{"formula": "Sr3PtN2S2", "sg": "P21/c", "xc": "DFT (r2SCAN)", "magnetic moment [μB/formula unit]": 0.1}
{"formula": "Li5Cr7Mo4O19", "sg": "P1", "xc": "r²SCAN+U", "magnetic moment [μB/formula unit]": 0.00}
{"formula": "Nb3Co2RuSi3", "sg": "Amm2", "xc": "mBEEF", "remark": "another spin order may be lower", "magnetic moment [μB/formula unit]": 1.39}
{"formula": "DyTl7", "sg": "Fm-3m", "xc": "DFT (r2SCAN)", "remark": "4f moments left out", "magnetic moment [μB/formula unit]": 0.00}
{"formula": "WMo2Co2", "sg": "I4mm", "xc": "v2-sregTM", "remark": "another spin order may be lower", "magnetic moment [μB/formula unit]": 1.94}
{"formula": "CoNiAgAl", "sg": "Pmm2", "xc": "r²SCAN+rVV10", "remark": "another spin order may be lower", "magnetic moment [μB/formula unit]": 2.19}
{"formula": "Sr3Nb2O7", "sg": "I4/mmm", "xc": "r²SCAN+rVV10", "magnetic moment [μB/formula unit]": 0.00}
{"formula": "Na2(NO3)I", "sg": "P2/c", "xc": "DFT (r2SCAN)", "magnetic moment [μB/formula unit]": 0.00}
{"formula": "ErRuAuSn", "sg": "I-4m2", "xc": "DFT-PBEsol", "remark": "another spin order may be lower", "magnetic moment [μB/formula unit]": 2.8}
{"formula": "Mn4Rh3Pt", "sg": "I4/mmm", "xc": "r²SCAN+rVV10", "magnetic moment [μB/formula unit]": 0.00}
{"formula": "iron(IV) fluoride", "sg": "I4/mmm", "xc": "DFT (r2SCAN)", "magnetic moment [μB/formula unit]": 0.00}
{"formula": "BaV(AsO4)2", "sg": "C2/m", "xc": "r²SCAN+U", "magnetic moment [μB/formula unit]": 0.00}
{"formula": "calcium titanium trioxide", "sg": "R-3c", "xc": "r²SCANh", "magnetic moment [μB/formula unit]": 0.00}
{"formula": "Zn5CuSiO8", "sg": "Immm", "xc": "hybrid DFT (HSE06)", "remark": "another spin order may be lower", "magnetic moment [μB/formula unit]": 1.00}
{"formula": "zinc blende boron monophosphide", "xc": "hybrid DFT (HSE06)", "magnetic moment [μB/formula unit]": 0.00}
{"formula": "Co3RuNi4Si4", "sg": "Pm", "xc": "r²SCAN+rVV10", "remark": "another spin order may be lower", "magnetic moment [μB/formula unit]": 3.96}
{"formula": "Li2ZnSnS3", "sg": "R3m", "xc": "DFT (r2SCAN)", "magnetic moment [μB/formula unit]": 0.00}
{"formula": "HfTi7Si8O28", "sg": "C2", "xc": "r²SCAN+U", "remark": "the magnetic order is undecided", "magnetic moment [μB/formula unit]": 2.00}
{"formula": "α-NbPd3", "xc": "DFT (r2SCAN)", "magnetic moment [μB/formula unit]": 0.00}
{"formula": "MgTi2H7", "sg": "Immm", "xc": "DFT (r2SCAN)", "magnetic moment [μB/formula unit]": 0.00}
{"formula": "Co3Pd", "sg": "P-6m2", "xc": "revPBE", "magnetic moment [μB/formula unit]": 5.40}
{"formula": "Co2PtPd", "sg": "P4/mmm", "xc": "r²SCAN+SOC", "magnetic moment [μB/formula unit]": 4.94}
{"formula": "VMo3Se5Te3", "sg": "P3m1", "xc": "rev-vdW-DF2", "remark": "another spin order may be lower", "magnetic moment [μB/formula unit]": 0.84}
{"formula": "bismuth antimonate", "sg": "Pnna", "xc": "r²SCAN+rVV10", "magnetic moment [μB/formula unit]": 0.00}